Calculated properties

tetragonal SrCo<sub>2</sub>P<sub>2</sub>N in I4/mmm, No. 139 was studied in r²SCAN + spin-orbit coupling, where its magnetic anisotropy energy equals -0.017 meV per magnetic atom and its spin magnetisation equals 0.09 T.
Within r²SCAN + spin-orbit coupling, trigonal LaYCo<sub>2</sub>Ga<sub>2</sub> in P-3m1, No. 164 is found to have a magnetic anisotropy energy of 0.10 meV per magnetic atom.